Simulation summary

Formula & Symmetry & Theory & Result \\
\hline
Ga2O3 & Ia-3 & r2SCAN shifted to the HSE06 gap & energy at which direct absorption first reaches 10 per micrometre 5.48 eV; α_direct at λ = 589 nm 0.00 per μm; ideal solar cell efficiency for a 0.5 μm thick absorber with direct absorption only 0.0 % \\
monoclinic Li₄RhIrO₆ & C2, No. 5 & r2SCAN shifted to the HSE06 gap & energy at which direct absorption first reaches 10 per micrometre 1.23 eV; ideal solar cell efficiency for a 0.5 μm thick absorber with direct absorption only 28.5 % \\